| Crystal | Space group | Case | Functional | Remark | Result |
|---|---|---|---|---|---|
| cubic ordered InAs₀.₇₅P₀.₂₅ | P-43m | - | G0W0 with spin-orbit coupling | - | calculated band gap 0.5 eV |
| TaC on Cd2SeTe(001) | - | - | r2SCAN with HSE06 band edges | this method failed a lab check: a barrier's change between two contacts on one III–V crystal; this method failed a lab check: a barrier's change between two nitrides or other such compounds on Si or Ge | electron barrier -0.11 eV; hole barrier 1.21 eV |
| CdZnS2 | P-4m2 | Li on Cd's site | r2SCAN with HSE06 band edges | - | unpaired electrons (charge +1) 0.00; unpaired electrons (charge 0) 1; unpaired electrons (charge -1) 0.00 |
| monoclinic ZnNiLa | C2/m | - | r2SCAN | - | width of hyperbolic range 0.00 eV; mean interband ε2 from 800 to 2500 nm 37 |